Computed values

r2SCAN gives K₄Np₃MoO₁₂ (space group #229) a net spin magnetisation including spin-orbit coupling of 2.80 μB per formula unit.
r2SCAN predicts that Y₁₀Sn₃Te₃ (space group #189) has a net spin magnetisation including spin-orbit coupling of 2.98 μB per formula unit.